DFT results

| crystal | symmetry | method | result |
|---|---|---|---|
| Al2Ni | I4/mmm | r²SCAN | r2SCAN λ⟨ω²⟩ with spin-orbit correction where applied 240 meV²; ωln 24.4 meV |
| Ta2BS | P63/mmc | Eliashberg theory (on r2SCAN's linear response, with PBEsol's spin-orbit correction) | r2SCAN λ⟨ω²⟩ with spin-orbit correction where applied 419 meV²; logarithmic average phonon frequency ω_log in r2SCAN, including any spin-orbit correction 20.0 meV |